r2SCAN+rVV10 predicts that K(NH3)2I (space group C2/c) has a potassium electric field gradient (V_zz) of -0.78 ×10²¹ V/m², a (V_xx − V_yy)/V_zz at the K site of 0.62, a size of the K NMR quadrupolar coupling C_Q of 1.14 MHz, a frequency of the uppermost K NQR line of 0.606 MHz, a nitrogen electric field gradient (V_zz) of -7.60 ×10²¹ V/m² and a (V_xx − V_yy)/V_zz at the N site of 0.03.

DFT-r2SCAN predicts that Ba2Au4Ga3Al (space group P-4m2) has a barium electric field gradient (V_zz) of 1.29 ×10²¹ V/m², a (V_xx − V_yy)/V_zz at the Ba site of 0.62, a size of the Ba NMR quadrupolar coupling C_Q of 7.35 MHz, a frequency of the uppermost Ba NQR line of 3.91 MHz, an aluminum electric field gradient (V_zz) of -0.83 ×10²¹ V/m² and a (V_xx − V_yy)/V_zz at the Al site of 0.00.